First-principles data

| formula | method | result |
|---|---|---|
| rhombohedral PtCoO2 (0001)/trigonal Pd3P2S8 (0001) interface | r²SCAN+rVV10 | smallest cross-interface atomic separation 2.11 Å; interface dipole Δ 0.09 eV |
| cubic Ca (110)/cubic LiBr (110) interface, fit 3 | r²SCAN+rVV10 | smallest cross-interface atomic separation 3.02 Å; interface dipole Δ 0.342 eV |
| Pmmn CuTe(001) on P42/nmc ZrO2(001) | r²SCAN+rVV10 | smallest cross-interface atomic separation 3.26 Å; interface dipole Δ -0.26 eV |
| tetragonal MnIr (110)/tetragonal Sm2O2Te (102) interface | r²SCAN+rVV10 | smallest cross-interface atomic separation 1.99 Å; interface dipole Δ 1.94 eV |
| cubic Pt (110)/orthorhombic SrTa2O6 (100) interface | r²SCAN+rVV10 | smallest cross-interface atomic separation 2.00 Å; interface dipole Δ 0.877 eV |
| P4/mbm Ta3B2(111) on R3m InSe(0001) | r²SCAN+rVV10 | smallest cross-interface atomic separation 1.99 Å; interface dipole Δ -0.881 eV |
| hexagonal C (0001)/rhombohedral CaPtF6 (01-12) interface | r²SCAN+rVV10 | smallest cross-interface atomic separation 2.76 Å; interface dipole Δ -0.72 eV |
| tetragonal RuO2 (100)/hexagonal Zr2N2S (0001) interface | r²SCAN+rVV10 | smallest cross-interface atomic separation 1.97 Å; interface dipole Δ 0.674 eV |
| SiO2 (100) [P41212]/orthorhombic La3TaO7 (110) interface | r²SCAN+rVV10 | smallest cross-interface atomic separation 1.60 Å |
| Fm-3m Rh(110) on Im-3 CoSb3(110) | r²SCAN+rVV10 | smallest cross-interface atomic separation 2.47 Å |
| cubic BP (110)/cubic C (111) interface, fit 4 | r²SCAN+rVV10 | smallest cross-interface atomic separation 1.61 Å |
| monoclinic TaTe2 (20-1)/monoclinic Ta2O5 (100) interface | r²SCAN+rVV10 | smallest cross-interface atomic separation 3.19 Å; interface dipole Δ -0.147 eV |
| rhombohedral Sb (0001)/tetragonal HgI2 (001) interface | r²SCAN+rVV10 | smallest cross-interface atomic separation 3.75 Å; interface dipole Δ -0.353 eV |
| cubic BAs (110)/tetragonal Pb2ZrTiO6 (100) [perovskite (110)] interface | r²SCAN+rVV10 | smallest cross-interface atomic separation 1.39 Å |
| cubic TiTc (100)/orthorhombic As2O5 (100) interface | r²SCAN+rVV10 | smallest cross-interface atomic separation 1.90 Å; interface dipole Δ -1.46 eV |
| cubic Au (111)/orthorhombic CsS (011) interface | r²SCAN+rVV10 | smallest cross-interface atomic separation 3.48 Å; interface dipole Δ 2.31 eV |
| cubic Al (110)/cubic K2SnCl6 (110) interface | r²SCAN+rVV10 | smallest cross-interface atomic separation 2.24 Å; interface dipole Δ -0.254 eV |
| P63/m Nb3Se4(10-10) on R-3m KLaTe2(10-14) | r²SCAN+rVV10 | smallest cross-interface atomic separation 2.77 Å; interface dipole Δ 0.06 eV |
| cubic AuZn (100)/rhombohedral In6WO12 (12-3-1) interface | r²SCAN+rVV10 | smallest cross-interface atomic separation 1.93 Å; interface dipole Δ -0.0386 eV |
| cubic Pt (100)/hexagonal InN (10-10) interface, fit 3 | r²SCAN+rVV10 | smallest cross-interface atomic separation 2.06 Å; interface dipole Δ 1.08 eV |
| Fm-3m KCl(100) on I41/a BaAu2O4(112) | r²SCAN+rVV10 | smallest cross-interface atomic separation 2.34 Å |
| cubic Ir2P (111)/monoclinic La2SiO5 (100) interface | r²SCAN+rVV10 | smallest cross-interface atomic separation 2.15 Å; interface dipole Δ 2.05 eV |
| cubic RuAl (100)/monoclinic AlGa3N4 (010) [wurtzite (11-20)] interface | r²SCAN+rVV10 | smallest cross-interface atomic separation 1.98 Å; interface dipole Δ -0.02 eV |
| cubic ScPtSb (100)/tetragonal AgLaOS (001) interface | r²SCAN+rVV10 | smallest cross-interface atomic separation 2.41 Å |
| Im-3m Li(110) on F-43m ScPdSb(110) | r²SCAN+rVV10 | smallest cross-interface atomic separation 2.53 Å; interface dipole Δ -0.779 eV |
| Pm-3m AuZn(110) on Fm-3m BaS(100), fit 2 | r²SCAN+rVV10 | smallest cross-interface atomic separation 2.49 Å; interface dipole Δ 2.23 eV |
| cubic ZrIr3 (100)/cubic MgS (100) interface | r²SCAN+rVV10 | smallest cross-interface atomic separation 2.46 Å; interface dipole Δ 2.06 eV |
| tetragonal ZrSiS (001)/orthorhombic Sr2SnS4 (100) interface | r²SCAN+rVV10 | smallest cross-interface atomic separation 3.01 Å; interface dipole Δ 0.48 eV |
| tetragonal Mn3Ga (001)/cubic ZnTe (100) interface | r²SCAN+rVV10 | smallest cross-interface atomic separation 2.62 Å; interface dipole Δ -1.48 eV |
| hexagonal Mg (0001)/trigonal ZrS2 (0001) interface | r²SCAN+rVV10 | smallest cross-interface atomic separation 2.45 Å; interface dipole Δ -1.51 eV |
| F-43m ZnS(100) on Cmc21 SrBi2Ta2O9(100) | r²SCAN+rVV10 | smallest cross-interface atomic separation 1.97 Å; interface dipole Δ 0.821 eV |
| Fd-3m PrMg2(111) on P63mc GaN(10-10) | r²SCAN+rVV10 | smallest cross-interface atomic separation 2.63 Å; interface dipole Δ -0.714 eV |